## Mn2 Si1 V1 in P4/mmm, tetragonal
WC results
density of states within about 0.2 eV of the Fermi level: 0.814 states/eV per atom
mean Fermi velocity: 2.398 10⁵ m/s
spin polarisation near the Fermi level: -52.39 %
largest spin moment on one atom: 0.532 μB
magnetocrystalline anisotropy (positive for an easy axis): 0.011 meV/atom
magnetocrystalline anisotropy per volume (positive for an easy axis): 0.163 MJ/m³